KInBr₃ [P3̄, trigonal] | r2SCAN+rVV10 | average Bader charge of K 0.86 e | average Bader charge of In 1.08 e | average Bader charge of Br -0.65 e
LaIrC2 [Amm2] | r2SCAN meta-GGA | average Bader charge of La 1.76 e | average Bader charge of Ir -0.27 e | average Bader charge of C -0.75 e
Ag5In4 [P-1] | r2SCAN meta-GGA | average Bader charge of Ag -0.19 e | average Bader charge of In 0.24 e
TiO(SeO₄) [C2/c, monoclinic] | r2SCAN meta-GGA | average Bader charge of Ti 2.39 e | average Bader charge of Se 3.06 e | average Bader charge of O -1.09 e
Ta3RuB7 [Cmcm] | r2SCAN meta-GGA | average Bader charge of Ta 1.56 e | average Bader charge of Ru -0.10 e | average Bader charge of B -0.65 e
Pb₃MnBr₈ [C222, orthorhombic] | r2SCAN+U+rVV10 | average Bader charge of Pb 1.20 e | average Bader charge of Mn 1.35 e | average Bader charge of Br -0.62 e
Zr3Al3C [Fd-3m] | r2SCAN meta-GGA | average Bader charge of Zr 1.36 e | average Bader charge of Al -0.64 e | average Bader charge of C -2.16 e
K2CeNpN4 [P2/m] | r2SCAN meta-GGA | average Bader charge of K 0.77 e | average Bader charge of Ce 2.01 e | average Bader charge of Np 2.29 e | average Bader charge of N -1.46 e
Cu₂MgSnSe₄ [I4̄2m, tetragonal] | r2SCAN meta-GGA | average Bader charge of Cu 0.42 e | average Bader charge of Mg 1.64 e | average Bader charge of Sn 1.22 e | average Bader charge of Se -0.93 e
SrPd₂Ga₃ [P6/mmm, hexagonal] | r2SCAN meta-GGA | average Bader charge of Sr 1.36 e | average Bader charge of Pd -0.72 e | average Bader charge of Ga 0.02 e
NiSnF₆ [R3̄, rhombohedral] | r2SCAN+U | average Bader charge of Ni 1.55 e | average Bader charge of Sn 2.87 e | average Bader charge of F -0.74 e
Ca5AgZn4 [P4/mmm] | r2SCAN meta-GGA | average Bader charge of Ca 1.30 e | average Bader charge of Ag -1.33 e | average Bader charge of Zn -1.29 e
MgTiIr₄Zn₂ [P4/mmm, tetragonal] | r2SCAN meta-GGA | average Bader charge of Mg 1.62 e | average Bader charge of Ti 1.63 e | average Bader charge of Ir -1.08 e | average Bader charge of Zn 0.54 e
As₃P [Cmcm, orthorhombic] | r2SCAN meta-GGA | average Bader charge of As 0.07 e | average Bader charge of P -0.21 e
NaAg₂SbCl₈ [P1̄, triclinic] | r2SCAN+rVV10 | average Bader charge of Na 0.89 e | average Bader charge of Ag 0.64 e | average Bader charge of Sb 2.25 e | average Bader charge of Cl -0.55 e
tetragonal VIr | r2SCAN meta-GGA | average Bader charge of V 1.20 e | average Bader charge of Ir -1.20 e
Sr₈As₂P₃ [Cmmm, orthorhombic] | r2SCAN+rVV10 | average Bader charge of Sr 1.34 e | average Bader charge of As -2.25 e | average Bader charge of P -2.08 e
Cs₃B₆H₁₂Se₄Br [P6₃mc, hexagonal] | r2SCAN meta-GGA | average Bader charge of Cs 0.86 e | average Bader charge of B 1.60 e | average Bader charge of H -0.65 e | average Bader charge of Se -0.89 e | average Bader charge of Br -0.83 e
CuMn2F9 [C2/m] | r2SCAN+U | average Bader charge of Cu 1.55 e | average Bader charge of Mn 2.20 e | average Bader charge of F -0.66 e
SrCu₂F₈ [I4̄, tetragonal] | r2SCAN meta-GGA | average Bader charge of Sr 1.78 e | average Bader charge of Cu 1.59 e | average Bader charge of F -0.62 e
FrAg₂Br₃ [Cmcm, orthorhombic] | r2SCAN+rVV10 | average Bader charge of Fr 0.87 e | average Bader charge of Ag 0.42 e | average Bader charge of Br -0.57 e
Mg₂Rh₅B₂Sb [P4/mbm, tetragonal] | r2SCAN meta-GGA | average Bader charge of Mg 1.64 e | average Bader charge of Rh -0.71 e | average Bader charge of B -0.06 e | average Bader charge of Sb 0.39 e
Co₃CuN [Pm3̄m, cubic] | r2SCAN meta-GGA | average Bader charge of Co 0.51 e | average Bader charge of Cu -0.11 e | average Bader charge of N -1.42 e
Rb₂LiSb [Cmcm, orthorhombic] | r2SCAN+rVV10 | average Bader charge of Rb 0.71 e | average Bader charge of Li 0.84 e | average Bader charge of Sb -2.25 e